Task: estimate the r2SCAN with spin–orbit coupling result for hole transport in ZrSnO3 (space group R-3, #148).
Answer: Seebeck coefficient (1e+18 cm⁻³ doping, 900 K) 575 uV/K, Seebeck coefficient (1e+19 cm⁻³ doping, 900 K) 378 uV/K, Seebeck coefficient (1e+20 cm⁻³ doping, 900 K) 191 uV/K and Seebeck coefficient (1e+21 cm⁻³ doping, 900 K) 57 uV/K

Q: What does r2SCAN+rVV10 give for Cs2MgS2 (space group Ibam)?
A: The electron effective mass for density of states calculations is 0.35 m₀, the effective conduction band density of states (300 K) is 5.3e+18 cm^-3, the gap to the next-higher conduction band is 0.49 eV, the effective hole mass is 1.7 m₀, the effective hole mass for density of states calculations is 1.6 m₀ and the valence band effective density of states N_v at 300 K is 5.2e+19 cm^-3.

Q: What does r2SCAN give for YFe4Si6 (space group I-42m)?
A: The average net Bader charge per Y atom is 1.70 e, the average net Bader charge per Fe atom is -0.62 e and the average net Bader charge per Si atom is 0.13 e.

Q: What does SevenNet-0 (machine-learned potential) give for SrCO3 (strontium carbonate) (space group Imm2, #44)?
A: The lowest optical-branch frequency at the BZ center (negative for an imaginary mode) is 99.69 cm^-1.

Q: What does Boltzmann equation in PET-OMat, on a structure that the potential relaxed and DFT didn't give for Cs2Ni2W3O12 (space group P213, #198) (temperature: 300)?
A: The mean relative phonon linewidth at 300 K (BTE, machine-learning potential) is 6.21 %, the relative weight of the Wigner coherence term in κ_lat at 300 K (BTE with an ML interatomic potential) is 63.01 %, the fraction of the scattering of heat-carrying phonons arising from four-phonon (4ph) processes at 300 K in a Boltzmann transport calculation with a machine learning interatomic potential (MLIP) is 17.9 % and the Λ at κ_cum/κ_L = 0.5 (MLP-based phonon BTE, 300 K) is 14.5 nm.

Q: What does r2SCAN give for BaCN2 (barium cyanamide) (space group R-3m, #166)?
A: The energy separation between the two highest valence bands is 0.00 eV.

Q: What does r2SCAN give for Zr substituting for Al complexed with Zr substituting for Al (ZrAl–ZrAl) in wurtzite aluminum nitride (space group P63mc, #186)?
A: The lowest energy found at a separation of 4.37 Å relative to the nearest-neighbor pair (charge state +2) is -0.19 eV.

Q: What does r2SCAN give for Nb2CoAs (space group P21/m, #11)?
A: The DOS at E_F is 0.44 per eV per atom.

Task: estimate the r2SCAN result for Y2RuAg2 (space group I4/mmm).
Answer: principal EFG component V_zz at the Ag site -0.85 ×10²¹ V/m² and silver electric field gradient (EFG) asymmetry parameter 0.00

Task: estimate the HSE06 result for BeCdHgS3 (space group Cm, #8).
Answer: lattice constant a 6.774 Å, b lattice parameter 3.911 Å, c-axis lattice parameter 9.829 Å, mass per unit volume 5.334 g/cm^3, avg. NN distance r_NN 2.316 Å and mean nearest-neighbour (NN) distance of mercury for a coordination number of 4 2.508 Å

Task: estimate the HSE06 result for Be2Ge2AsP3 (space group C2).
Answer: computed bandgap energy 1.48 eV

Task: estimate the HSE06 result for TaNb2Mo3 (space group I4/mmm, #139) (I4/mmm-type order, 56% pairs of dissimilar atoms) (remark: doubtful: it includes the strain energy of another functional's geometry).
Answer: ΔE relative to the P4/mmm configuration 0.386 meV/atom

Task: estimate the r2SCAN result for Ba(IO3)2 (barium iodate) (space group C2/c, #15) (300 K).
Answer: frequency at 50% cumulative lattice thermal conductivity 37 cm^-1 and frequency at 90% cumulative lattice thermal conductivity 151 cm^-1

Q: What does r2SCAN give for K3Sc2InO6 (space group C2/m, #12)?
A: The average net Bader charge per K atom is 0.81 e, the average net Bader charge per Sc atom is 2.08 e, the average net Bader charge per In atom is 1.87 e and the average net Bader charge per O atom is -1.41 e.

Q: What does PBEsol give for SmMoRuSi2 (space group I-4m2)?
A: The volume per atom is 17.2 A^3/atom.

Q: What does r2SCAN give for MgZrCuAg (space group F-43m, #216)?
A: The DOS at E_F is 0.41 per eV per atom.

Task: estimate the r2SCAN result for HfInSeS (space group R3m, #160).
Answer: bulk resistivity × MFP, basal plane 15.03 10⁻¹⁶ Ω m² and (ρλ)_c 122.0 10⁻¹⁶ Ω m²

Task: estimate the r2SCAN+U+rVV10 result for K3InV2Cl9 (space group P-3m1, #164).
Answer: energy above the convex hull 131 meV/atom and mass per unit volume 2.58 g/cm^3

Q: What does r2SCAN with spin–orbit coupling give for Fe2CoRh6 (space group Fmmm, #69)?
A: The Co orbital moment for magnetization along the b axis is 0.077 μ_B and the orbital moment per Co atom (M ∥ c) is 0.088 μ_B.

Q: What does r2SCAN give for ZrTi2Al4 (space group I4/mmm, #139) (remark: metallic, and in good metals electrons carry most of the heat)?
A: The electron thermal conductivity k_e at 300 K (WF law) is 24 W/m-K, the B/G is 1.46, the longitudinal wave velocity is 7.43 km s⁻¹, the transverse speed of sound is 4.45 km s⁻¹, the mean sound speed is 4.92 km s⁻¹, the characteristic Debye temperature Θ is 568 K and the theoretical minimum κ_L is 1.4 W/m-K.

Q: What does PBEsol give for Ga2AlB2N5 (space group Cm, #8) (remark: doubtful)?
A: The hole effective mass (harmonic mean over directions) is 0.854 m₀.

Task: estimate the r2SCAN+rVV10 result for Sn6As2TeSe3 (space group C2/m).
Answer: volume per atom 26.3 A^3/atom

Q: What does r2SCAN+rVV10 give for Sr3RhSb3 (space group C2/m)?
A: The number of electrons in occupied 4d states per Rh atom is 8.6, the band center ε_4d − E_F of occupied Rh states is -2.22 eV, the number of electrons in occupied 5s states per Sb atom is 1.7, the band center ε_5s − E_F of occupied Sb states is -9.12 eV, the number of electrons in occupied 5p states per Sb atom is 4.2 and the band center ε_5p − E_F of occupied Sb states is -2.27 eV.

Q: What does r2SCAN shifted to the HSE06 gap give for kesterite Cu2BeSnSe4?
A: The static index of refraction (electronic only) is 3.04, the electronic contribution to the dielectric constant is 9.23, the refractive index at 589 nm is 4.08, the birefringence Δn at long wavelengths is 0.003, the birefringence at 589 nm is 0.023 and the direct optical absorption onset E_onset at 1 μm⁻¹ is 1.23 eV.

Experimentally, the (100) surface of Si (Fd-3m) has a surface ionisation energy of 5.3 eV (diamond, single crystal, (100) face, clean 2x1 reconstructed surface).
Task: estimate the r2SCAN result for the (100) surface of diamond cubic Si (space group Fd-3m).
Answer: surface ionisation energy 5.12 eV

Q: What does r2SCAN give for Y5ScCu6 (space group Immm)?
A: The principal EFG component V_zz at the Sc site is 0.57 ×10²¹ V/m², the scandium electric field gradient (EFG) asymmetry parameter is 0.29, the magnitude of e²qQ/h at the Sc site is 3.01 MHz and the highest ν_NQR(Sc) is 0.639 MHz.

Q: What does r2SCAN give for Zn3BN3 (space group P31c)?
A: The computed smallest direct gap is 0.65 eV.

Task: estimate the r2SCAN with spin–orbit coupling result for La2ZnTi2O8 (space group P-4m2, #115).
Answer: valence-band spin splitting Δ_v 0.00 meV and conduction band spin-splitting energy 0.00 meV

Task: estimate the r2SCAN result for L12 FePd3 (space group Pm-3m).
Answer: principal EFG component V_zz at the Fe site 0.00 ×10²¹ V/m²

Q: What does r2SCAN give for Ba2Zn4GaSn3 (space group P-4m2, #115)?
A: The average net Bader charge per Ba atom is 1.24 e, the average net Bader charge per Zn atom is -0.11 e, the average net Bader charge per Ga atom is -0.30 e and the average net Bader charge per Sn atom is -0.57 e.

Task: estimate the r2SCAN+rVV10 result for Sr2AlSbSe5 (space group Cmc21, #36).
Answer: electron effective mass for density of states calculations 2.1 m₀, effective conduction band density of states (300 K) 7.5e+19 cm^-3, gap to the next-higher conduction band 0.00 eV, effective hole mass 0.67 m₀, effective hole mass for density of states calculations 1.2 m₀ and valence band effective density of states N_v at 300 K 3.1e+19 cm^-3

Task: estimate the r2SCAN for the defects, against the other code's G0W0 band edges result for SrGeO3 (space group P-1).
Answer: p-type pinning level above the G0W0 valence band edge 2.06 eV and n-type dopability limit E_C − E_F (E_C from one-shot GW) 0.86 eV